## O₇PbTi₃ (P2₁/m, monoclinic), Mn atom occupying a Ti lattice site, at (0.55, 0.25, 0.9), Wyckoff 2e, for the growth condition that minimizes the defect's E_f
r2SCAN with HSE06 band edges results
midgap formation energy: 0.11 eV

## BCsF₄ (Pnma, orthorhombic), K atom occupying a Cs lattice site, in the growth limit that most favours this defect
r2SCAN with HSE06 band edges results
midgap formation energy: 0.22 eV

## AsCdCsSe₃ (P2₁/c, monoclinic), H at an interstitial site, in the growth limit that most favours this defect
r2SCAN+rVV10 with HSE06 band edges results
remark: further charges may be stable
midgap formation energy: 1.58 eV

## pyrochlore Lu₂O₇Sn₂, Lu-on-Sn antisite defect, in the growth limit that most favours this defect
r2SCAN with HSE06 band edges results
remark: further charges may be stable
midgap formation energy: 1.16 eV

## Mg4Se3S (Pmn21), interstitial H, in the growth that favours it most
r2SCAN+rVV10 with HSE06 band edges results
midgap formation energy: 2.05 eV

## LiScO2 (I41/amd), Sc vacancy, in the growth that favours it most
r2SCAN with HSE06 band edges results
remark: further charges may be stable
midgap formation energy: 0.88 eV

## C₇Y₄ (P2₁/c, monoclinic), P atom occupying a C lattice site, at (0.21, 0.12, 0.95), Wyckoff 4e, for the growth condition that minimizes the defect's E_f
r2SCAN with HSE06 band edges results
midgap formation energy: 0.01 eV

## Bi₂La₄S₉ (Pnma, orthorhombic), S-on-Bi antisite defect, 4c site (0.06, 0.25, 0.57), most favorable growth conditions for this defect
r2SCAN+rVV10 with HSE06 band edges results
midgap formation energy: 2.25 eV

## γ-GaSe (R3m), S on Se's site, site 3a at 0 0 0.29, in the growth that favours it most
r2SCAN+rVV10 with HSE06 band edges results
midgap formation energy: 0.06 eV

## Bi₂O₆Sr (P3̄1m, trigonal), Sr-on-Bi antisite defect, host decomposition products as atomic reservoirs
r2SCAN with HSE06 band edges results
remark: further charges may be stable
midgap formation energy: 3.64 eV